Calculated properties

With r²SCAN and HSE06, we obtain for AgCaF4 [I4/mcm] a highest infrared-active longitudinal optical mode frequency of 504 cm^-1.
With r²SCAN+U and HSE06, we obtain for InO6SbV [C2/c] a highest infrared-active longitudinal optical mode frequency of 777 cm^-1.
Calculations on ordered Mg0.5Cd0.5Te [Pmn21] with r²SCAN and r²SCAN+rVV10 yield a highest infrared-active longitudinal optical mode frequency of 275 cm^-1.
With r²SCAN+U and HSE06, we obtain for AsNiO4 [I41md] a highest infrared-active longitudinal optical mode frequency of 784 cm^-1.